Calculated properties

When Ga2AlBP4 in Amm2, #38 is calculated with DFT (r2SCAN), the volume of the conventional unit cell is 289.4 Å³ and the number of atoms in the cell is 16. We ran DFT (PBE) on AuCoIn2Sn6 in C2, #5 and found that its cell volume V (20 atoms) is 496.8 Å³. We ran DFT (PBE) on Ni2GeSi in Pmm2, #25 and found that its cell volume V (4 atoms) is 50.26 Å³. When CuZnSi3N5 in P2_1, #4 is calculated with DFT (r2SCAN), the volume of the unit cell (20 atoms) is 199.6 Å³ and the volume per atom is 9.980 Å³.